{"compound": "YSc2In2N5", "space_group": "C2/m", "method": "DFT (PBEsol)", "computed energy gap [eV]": 1.4}
{"compound": "W(111)/1L-SnSe junction", "method": "r²SCAN+rVV10", "remark": "the sheet didn't stay whole", "unrelaxed work of separation W_sep [J m-2]": 4.013, "sheet-to-surface distance [Å]": 1.707, "contact work function [eV]": 4.227, "shift of the vacuum level caused by the 2D overlayer [eV]": 0.294}
{"compound": "Mn2Fe5Pd3", "space_group": "P2/m, #10", "method": "PBEsol+DMFT", "max. long-lived d moment (PM state) [μB]": 2.574, "largest instantaneous d-shell magnetic moment [μB]": 2.781}
{"compound": "K2Sc2NpSe6", "space_group": "C2/m, #12", "method": "r²SCAN+rVV10", "EFG tensor eigenvalue V_zz for K [×10²¹ V/m²]": -1.64, "EFG asymmetry parameter η at the K site": 0.05, "magnitude of the K quadrupole coupling constant [MHz]": 2.39, "highest ν_NQR(K) [MHz]": 1.20, "EFG tensor eigenvalue V_zz for Sc [×10²¹ V/m²]": -0.102, "EFG asymmetry parameter η at the Sc site": 0.80}
{"compound": "HfTa3Mn8", "space_group": "P3m1, #156", "method": "r2SCAN meta-GGA", "mean Bader effective charge Q_B of Hf [e]": 1.33, "mean Bader effective charge Q_B of Ta [e]": 0.55, "mean Bader effective charge Q_B of Mn [e]": -0.37}
{"compound": "ordered AlAs0.5P0.5", "space_group": "P-4m2, #115", "system": "C on the P site, growth conditions giving the lowest defect formation energy", "method": "r²SCAN with HSE06 band edges", "E_form at the VBM (q = 0) [eV]": 2.22, "E_form at the VBM (q = -1) [eV]": 2.29}
{"compound": "Sr2CuHfSe5", "space_group": "Cmc21", "method": "r²SCAN+rVV10", "Sr 4d projected DOS at the Fermi level (states/eV per Sr atom)": 0.042, "Cu 3d projected DOS at the Fermi level (states/eV per Cu atom)": 0.70, "Hf 5d projected DOS at the Fermi level (states/eV per Hf atom)": 0.13, "Se 4p projected DOS at the Fermi level (states/eV per Se atom)": 0.46}
{"compound": "orthorhombic perovskite SrNbO3", "method": "r2SCAN meta-GGA", "perceptual lightness L*": 62, "a* value": 48, "CIE b*": 73, "chroma in the CIE L*a*b* colour space": 88}
{"compound": "Cd2P3I", "space_group": "C2/c, #15", "method": "HSE06 hybrid DFT", "high-frequency dielectric constant": 8.61, "n": 2.93, "birefringence": 0.008, "sub-gap reflectivity R": 0.242, "electronic polarisability [Å³ per formula unit]": 24.9}
{"compound": "SrCaMgAsP", "space_group": "Cmc2_1, #36", "method": "r²SCAN+rVV10 and r²SCAN", "Fröhlich α (electrons)": 0.931, "polaron binding energy E_pol (electron) [meV]": 29, "m*_pol (electron) [m₀]": 0.44, "hole Fröhlich coupling constant": 1.20, "stabilisation energy of the hole polaron [meV]": 39, "polaron mass for holes [m₀]": 0.82}
{"compound": "Au2Be", "space_group": "I4/mmm, #139", "method": "r2SCAN meta-GGA", "perceptual lightness L*": 93, "a* value": -2, "CIE b*": 19, "chroma in the CIE L*a*b* colour space": 19}
{"compound": "CoRuCu10", "space_group": "Cm, #8", "method": "r2SCAN meta-GGA", "formation enthalpy [eV/atom]": 0.1}